Simulation summary

Task: estimate the PET-OMAD-S+D3(BJ) (machine-learned potential) result for GeC [P63/mmc].
Answer: unit cell volume 68.71 Å³, number of atoms in the cell 4 and volume per atom 17.18 Å³

Q: What does HISS give for MnPt3O6 [Cmmm] (remark: not the ground state)?
A: The unit cell volume is 222.8 Å³ and the number of atoms in the cell is 20.

Q: What does PET-OMat-S (machine-learned potential) give for CaInN [P4/nmm]?
A: The unit cell volume (6 atoms) is 112.5 Å³.

Q: What does r2SCAN meta-GGA give for HgCdSTe [R3m]?
A: The cell volume V (hexagonal axes) is 364.3 Å³ and the number of atoms in the cell is 12.

Task: estimate the PET-OMAD-S (machine-learned potential) result for ScAlN2 [P2/m].
Answer: unit-cell volume 117.5 Å³, number of atoms in the cell 12 and volume per atom 9.788 Å³

Task: estimate the PET-MAD-S 1.6 (machine-learned potential) result for In3B2Sb5 [C2/m].
Answer: cell volume V (Z = 2) 490.3 Å³

Q: What does r2SCAN meta-GGA give for Nb4WSi3 [I4/mcm]?
A: The cell volume is 500.2 Å³, the number of atoms in the cell is 32 and the volume per atom is 15.63 Å³.

Q: What does r2SCAN meta-GGA give for Ti4VIn3 [I4/mmm]?
A: The conventional cell volume is 286.1 Å³ and the number of atoms in the cell is 16.

Q: What does SCAN give for Mo2CrMn [Fm-3m]?
A: The volume of the conventional unit cell (Z = 4) is 212.0 Å³.

Task: estimate the r2SCAN+U result for Suzuki-type Li6CoCl8.
Answer: cell volume 1071 Å³, number of formula units Z 4 and volume per atom 17.85 Å³

Q: What does DFT (PBEsol) give for Zr2InC [Cm]?
A: The conventional cell volume is 143.2 Å³ and the number of atoms in the cell is 8.

Q: What does r2SCAN meta-GGA give for BaSr5Ti4O14 [Cmmm]?
A: The cell volume is 632.2 Å³, the number of atoms in the cell is 48 and the volume per atom is 13.17 Å³.

Task: estimate the r2SCAN meta-GGA result for Cs3AuSn4 [R3m].
Answer: unit cell volume (hexagonal axes) 1172 Å³, number of atoms in the cell 24 and volume per atom 48.85 Å³

Task: estimate the PBE0 result for epsilon-TeI4.
Answer: unit cell volume 4072 Å³ and number of atoms in the cell 80

Task: estimate the r2SCAN meta-GGA result for Ta2O2N [C2221].
Answer: unit-cell volume 464.4 Å³ and number of atoms in the cell 40

Task: estimate the r2SCAN meta-GGA result for SrGeIrO6 [P-31c].
Answer: cell volume V 241.7 Å³, number of atoms in the cell 18 and volume per atom 13.43 Å³

Task: estimate the r2SCAN+U result for SrCoO3 [Cmc21].
Answer: unit-cell volume (40 atoms) 456.4 Å³

Q: What does r2SCAN+rVV10 give for CuSbS3 [Pnma]?
A: The conventional cell volume (20 atoms) is 445.6 Å³.

Task: estimate the r2SCAN+rVV10 result for PbBiTe3 [P21/m].
Answer: conventional cell volume 344.5 Å³ and number of atoms in the cell 10

Q: What does HSE06 hybrid DFT give for Na2Ba2BiSb [P-4m2]?
A: The unit cell volume is 506.3 Å³, the number of atoms in the cell is 12 and the volume per atom is 42.20 Å³.

Task: estimate the r2SCAN+rVV10 result for ZrAl2Mn3 [P4/mmm].
Answer: unit cell volume 93.22 Å³ and number of atoms in the cell 6

Task: estimate the PET-OMAD-S (machine-learned potential) result for Ga5Al3P8 [R3m].
Answer: unit cell volume (hexagonal axes, 48 atoms) 971.6 Å³

Task: estimate the DFT (PBEsol) result for TaNb4As5 [C2/m].
Answer: volume of the unit cell 357.2 Å³, number of formula units Z 2 and volume per atom 17.86 Å³

Q: What does r2SCAN meta-GGA give for Y2Hf2Ru3Ir [I4mm]?
A: The unit-cell volume is 292.0 Å³ and the number of formula units Z is 2.

Task: estimate the PET-OMAD-S (machine-learned potential) result for SnZrF6 [R-3].
Answer: unit-cell volume (hexagonal axes) 509.7 Å³, number of atoms in the cell 24 and volume per atom 21.24 Å³

Q: What does r2SCAN meta-GGA give for SrNd2Ga2O7 [Cc]?
A: The unit cell volume is 598.6 Å³ and the number of formula units Z is 4.

Task: estimate the DFT (PBEsol) result for SmHfSi [I4/mmm].
Answer: volume of the conventional unit cell (Z = 4) 272.6 Å³

Q: What does r2SCAN meta-GGA give for In3GaN2As2 [Cm]?
A: The cell volume (16 atoms) is 317.4 Å³ and the volume per atom is 19.84 Å³.

Q: What does revPBE give for Ba2BiFeS5 [Pnma]?
A: The unit cell volume is 1029 Å³ and the number of atoms in the cell is 36.

Task: estimate the DFT-LDA result for AlSH [P1].
Answer: volume of the conventional unit cell (Z = 2) 105.5 Å³

Q: What does r2SCAN meta-GGA give for TiTa2Nb2 [R-3m]?
A: The volume of the unit cell (hexagonal axes) is 267.4 Å³ and the number of atoms in the cell is 15.

Task: estimate the SevenNet-0 (machine-learned potential) result for HfZrCo6B [P4mm] (remark: doubtful: it relaxed to a cell whose proportions differ from the given one's by over 8%).
Answer: unit cell volume 109.8 Å³ and number of atoms in the cell 9